DFT results

According to r2SCAN+rVV10, BaN (C2/m) has a unit cell volume of 235.3 Å³ and a number of formula units Z of 4.
At the PBEsol level, InGa2AlAs4 (R3m) shows a unit cell volume (hexagonal axes) of 576.9 Å³ and a number of formula units Z of 3.
At the vdW-DF level, CdI2-type rhodium ditelluride (remark: doubtful: it relaxed to a cell whose proportions differ from the given one's by over 8%) shows a unit cell volume (Z = 1) of 81.27 Å³.
At the HSE06 level, Sn₂ScLiO₆ (R3) shows a unit cell volume (hexagonal axes) of 343.9 Å³ and a number of atoms in the cell of 30.
According to r2SCAN, NaBaIr (R-3m) has a unit cell volume (hexagonal axes) of 717.1 Å³, a number of atoms in the cell of 18 and a volume per atom of 39.84 Å³.
At the PBE level, Cu₃RuW₂Ti₂ (I4mm) shows a unit cell volume (Z = 2) of 232.2 Å³ and a volume per atom of 14.51 Å³.
At the MACE-MPA-0 (machine-learned potential) level, GaAl₃Ba₂O₈ (P1) shows a unit cell volume of 220.3 Å³ and a number of formula units Z of 1.
According to r2SCAN, Pd₅InAs (P4/mmm) has a unit cell volume (Z = 1) of 113.1 Å³ and a volume per atom of 16.16 Å³.
According to r2SCAN, Bi₃O₄Cl (C2/c) has a unit cell volume (Z = 4) of 611.2 Å³.
According to PET-OMat-S (machine-learned potential), AgY₂ (I4/mcm) has a unit cell volume of 333.0 Å³ and a number of atoms in the cell of 12.
At the LDA level, Sr₃Na₃AsSb₂ (P6̄2m) shows a unit cell volume of 257.0 Å³ and a number of formula units Z of 1.
According to r2SCAN+U, NbCoCl₆ (R3) has a unit cell volume (hexagonal axes) of 612.0 Å³ and a number of formula units Z of 3.
According to r2SCAN, Os₂BaP₂ (I4/mmm) has a unit cell volume (Z = 2) of 201.6 Å³.
At the r2SCAN level, cesium tetrafluoroarsenate(III) (P2₁) shows a unit cell volume (Z = 2) of 250.7 Å³ and a volume per atom of 20.89 Å³.
According to r2SCAN+rVV10, lead(II) iodide (C2/m) has a unit cell volume of 970.1 Å³ and a number of formula units Z of 8.
According to r2SCAN+rVV10, K2TeBr6 (P4/mnc) has a unit cell volume of 591.1 Å³ and a number of atoms in the cell of 18.